Calculated properties

r2SCAN predicts that CaLaNi4 [F-43m, No. 216] has a magnetic moment of 0.00 μB/formula unit.

r2SCAN gives TiAu [P4/nmm, No. 129] (remark: the magnetic order is undecided) a net magnetic moment of 0.01 μB/formula unit.

r2SCAN gives Mo3N [Amm2, No. 38] a total magnetic moment of 0.00 μB/formula unit.

PBEsol+SOC gives LiSmTe2 [R-3m, No. 166] (remark: other calculations of this phase find no net moment) a total magnetic moment of 5.12 μB/formula unit.